r²SCAN+rVV10 predicts that BiIn3Te6 (P-1) has a cell volume V (20 atoms) of 724.2 Å³.
rSCAN predicts that MgHfSb (P4/nmm) has a unit cell volume of 135.7 Å³, a number of formula units Z of 2 and a volume per atom of 22.61 Å³.